We ran r²SCAN on La₃Co₂Si₂N₃ (I4/mmm, tetragonal) and found that its unit cell volume (Z = 2) is 316.0 Å³.